First-principles data

r2SCAN meta-GGA run on Ni8RhSe8 in Fm-3m finished: logarithmic volume derivative of the magnetic moment = 1.00, bulk modulus under hydrostatic loading = 105 GPa
MACE-MPA-0 (machine-learned potential) run on TiAgB in Cmcm, biaxially strained by +2.4% in the (100) plane, cell otherwise fixed (remark: without LO-TO splitting) finished: highest phonon wavenumber at q = 0 (without LO–TO splitting) = 750 cm^-1
r2SCAN + SOC run on Cu3VTeS3 in R3m, hole carriers (remark: The undoped crystal's own electrons and holes change the coefficient by 10 μV/K or more up to 10¹⁸ per cm³ at 900 K, and the second set's often at heavier doping and lower temperature too. Those values hang on the gap, and on giving electrons and holes the same relaxation time. r2SCAN usually makes a gap too narrow. HSE06 gives these bands a gap of 1.56 eV) finished: largest ratio of power factor to scattering time at room temperature with a thermopower of at least 100 μV/K in magnitude = 4.2 ×10¹⁰ W/(m K² s)
r2SCAN+D3(BJ) run on D022 NbAl3 in I4/mmm, cadmium atom occupying an aluminum lattice site (site 2 of 2), 1 out of 27 (remark: doubtful: it includes the strain energy of another functional's geometry) finished: ΔE_sub = 1.3 eV